Computed values

crystal & symmetry & system & method & remark & result \\
\hline
orthorhombic CrFe$_3$Al$_2$ & Cmmm & (021) face, a half layer of Al termination above Fe & r²SCAN & - & surface formation energy 2.37 J m⁻² \\
Heusler ThAu$_2$In & - & - & r²SCAN & - & K$_0$ 111 GPa \\
orthorhombic Nb$_4$V$_2$Si$_5$ & Ibam & - & r²SCAN & - & L* 76; redness (a*) -1; CIELAB b* 0.00; chroma in the CIE L*a*b* colour space 1 \\
monoclinic AgInAl$_4$Se$_8$ & C2 & - & r2SCAN+rVV10 & - & K$_0$ 41 GPa \\
GaAs(100)/LiF(100) interface & - & - & r2SCAN+rVV10 with HSE06 band edges & - & valence band offset E$_v$(GaAs) − E$_v$(LiF) 5.81 eV; conduction band offset E$_c$(GaAs) − E$_c$(LiF) -4.74 eV \\
InSb(110) deposited on MgF$_2$(110) & - & - & r2SCAN+rVV10 & - & interfacial work of separation 0.57 J m⁻²; shortest distance across the interface 2.40 Å; interfacial dipole energy -0.40 eV \\
Cs3K2TlBr6 & C2/m & - & r2SCAN+rVV10 & - & V/N 40.8 Å^3/atom \\
ZrCuSn & Pnma & (112) surface & r²SCAN & - & surface formation energy 1.46 J m⁻² \\
hexagonal SrAg$_3$Ga$_2$ & P6/mmm & - & r²SCAN & - & E$_f$ -0.23 eV/atom \\
tetragonal BaGaAl$_3$ & I4mm & - & r²SCAN & metallic, and in good metals electrons carry most of the heat & ratio of bulk modulus to shear modulus 1.36; longitudinal elastic wave velocity (v$_l$) 5.14 km/s; shear wave velocity 3.13 km/s; mean sound velocity v$_m$ 3.46 km/s; characteristic Debye temperature Θ 362 K; minimum phonon thermal conductivity 0.78 W/m·K \\
monoclinic SrCaAg & C2/m & - & r²SCAN & - & absorption cross section per unit volume of a small sphere in water from 400 to 700 nm 59 μm²/μm³; absorption cross section per unit volume of a small sphere in water from 700 to 1350 nm 6.0 μm²/μm³ \\
InWO3 & C2/m & - & r²SCAN & - & V/N 14.2 Å^3/atom \\